Simulation summary

Q: What does r2SCAN give for ordered Sr0.5Ca0.5HfN2 (space group #99)?
A: The orientationally averaged effective hole mass (harmonic average) is 0.620 m₀.

Task: estimate the LMBJ result for YSbO4 (space group #65).
Answer: orientationally averaged effective hole mass (harmonic average) 2.721 m₀

Q: What does PBEsol give for RbAuH2I4 (space group #23)?
A: The orientationally averaged effective hole mass (harmonic average) is 0.980 m₀, the Voigt–Reuss–Hill shear modulus is 5.20 GPa, the Young's modulus (Voigt–Reuss–Hill average) is 13.47 GPa, the VRH Poisson's ratio is 0.296 and the longitudinal sound velocity v_l (polycrystalline) is 1.887 km s⁻¹.

Task: estimate the PBEsol result for BaRhO6I (space group #149) (remark: doubtful: two programs disagree under PBEsol).
Answer: orientationally averaged effective hole mass (harmonic average) 2.343 m₀